Crystal & Symmetry & System & Theory & Remark & Result \\
\hline
monoclinic ordered AgAlTe$_{0.5}$S$_{1.5}$ & C2, no. 5 & V$_\text{Al}$ & HSE06 & further charges may be stable & transition level above valence band (+3/+2) 0.19 eV; transition level below conduction band (+3/+2) 2.41 eV; transition level above valence band (+2/+1) 0.23 eV; transition level below conduction band (+2/+1) 2.37 eV \\
orthorhombic ordered PdSn$_{0.5}$Ge$_{0.5}$ & Pmn2$_1$, no. 31 & - & r2SCAN & - & width of hyperbolic range 0.00 eV; mean interband ε2 from 800 to 2500 nm 30 \\
Mg2Hg2SSe3 & R3m & +1.5% uniaxial strain along [1-100] & r2SCAN & - & volume 27.1 Å³ per atom \\
monoclinic Al$_7$Pd$_4$Sr$_3$ & C2/m, no. 12 & - & r2SCAN & - & width of hyperbolic range 0.00 eV; mean interband ε2 from 800 to 2500 nm 39 \\